Compound, Space group, System, Functional, Remark, Result
CeTl3F7, Cm, -, r²SCAN, -, energy above the hull (EAH) 0.0 meV atom⁻¹; atomization energy per atom 4.37 eV atom⁻¹; crystallographic density Dx 6.66 g/cm^3; E_form (SOC) -2.834 eV atom⁻¹
LaIrGe2, Cmcm, -, r²SCAN, -, density of states at the Fermi level 0.45 per eV per atom
TiFe3O6, P1, -, r2SCAN+U, -, average QTAIM charge of Fe 1.78 e; average QTAIM charge of Ti 2.37 e; average QTAIM charge of O -1.28 e
SnAu2Ca2, Immm, -, r²SCAN, -, spectral extent of optical hyperbolicity 0.00 eV; average imaginary part of the interband relative permittivity (800–2500 nm) 38
Zn2AlO2N, Cmc21, S on N's site, HSE06, -, (0/+1) level relative to the valence band maximum 3.26 eV; (0/+1) level's depth below the conduction band minimum 0.05 eV
Re3TiS4Se4, P3m1, -, optB88-vdW, doubtful: it includes the strain energy of another functional's geometry, formation energy per atom -0.50 eV atom⁻¹
NpGaCaCl6, P-31c, -, r2SCAN+rVV10, -, local magnetic moment on Np 3.68 μ_B
CrAsTe4, P2/m, -, r2SCAN+rVV10, -, Cr-projected spin moment magnitude from a calculation with spin-orbit coupling 2.98 μ_B; Te-projected spin moment magnitude from a calculation with spin-orbit coupling 0.13 μ_B
tetragonal CuMnAs (100) on top of trigonal Ge2Sb2Te5 (0001), -, -, r2SCAN+rVV10, this method failed a lab check: work of separation, interfacial work of separation 0.87 J m-2
TmO2H2Cl, Pnma, -, r2SCAN+rVV10, -, specific isochoric heat capacity cv at T = 298 K 0.411 J/g·K
In2YCsI4Br2, P1, +2% uniaxial strain along [001], r2SCAN0, -, calculated smallest valence-to-conduction band gap at the same k-point 3.943 eV
Ni2La2GeP, P-6m2, -, r²SCAN, -, abs(CQ) for Ge 5.87 MHz; highest-frequency Ge NQR line 0.978 MHz; electric field gradient (EFG) Vzz at phosphorus nuclei -2.75 ×10²¹ V/m²; asymmetry parameter of the electric field gradient at P 0.00